Computed values

| compound | space group | system | method | remark | result |
|---|---|---|---|---|---|
| La3YO6 | R-3 | interstitial Y, in the growth that favours it most | r2SCAN with HSE06 band edges | further charges may be stable | charge-state +3 formation energy (E_F at the VB maximum) -9.59 eV; charge-state +2 formation energy (E_F at the VB maximum) -5.61 eV |
| monoclinic CaGa₂O₄ | - | substitutional fluorine on the oxygen site, site 4e at 0.03 0.53 0.82, in the growth that favours it most | r2SCAN with HSE06 band edges | - | charge-state +1 formation energy (E_F at the VB maximum) -2.38 eV; charge-state -1 formation energy (E_F at the VB maximum) 5.85 eV |
| Cu₂HgSiTe₃S | Cm | hydrogen interstitial, in the growth that favours it most | r2SCAN+rVV10 with HSE06 band edges | - | charge-state +1 formation energy (E_F at the VB maximum) 1.17 eV; charge-state -1 formation energy (E_F at the VB maximum) 2.08 eV |
| La2O2Te | I4/mmm | N on Te's site, in the growth that favours it most | r2SCAN with HSE06 band edges | - | charge-state 0 formation energy (E_F at the VB maximum) 2.61 eV; charge-state -1 formation energy (E_F at the VB maximum) 4.18 eV |
| Sr₃WN₄ | Pmn2₁ | nitrogen-on-tungsten antisite defect, in the growth that favours it most | r2SCAN with HSE06 band edges | - | charge-state +2 formation energy (E_F at the VB maximum) 2.31 eV; charge-state +1 formation energy (E_F at the VB maximum) 3.83 eV; charge-state -1 formation energy (E_F at the VB maximum) 7.55 eV |
| SnTe | Pnma | substitutional iodine on the tellurium site, in the growth that favours it most | r2SCAN+rVV10 with HSE06 band edges | - | charge-state +1 formation energy (E_F at the VB maximum) 0.34 eV; charge-state 0 formation energy (E_F at the VB maximum) 0.81 eV |
| Li3AlN2 | Ia-3 | Al on Li's site, in the growth that favours it most | r2SCAN with HSE06 band edges | further charges may be stable | charge-state +2 formation energy (E_F at the VB maximum) -3.54 eV |
| K₂Te | Fm-3m | missing tellurium atom, in the growth that favours it most | r2SCAN+rVV10 with HSE06 band edges | further charges may be stable | charge-state +2 formation energy (E_F at the VB maximum) -2.53 eV; charge-state +1 formation energy (E_F at the VB maximum) -1.64 eV; charge-state 0 formation energy (E_F at the VB maximum) 0.52 eV |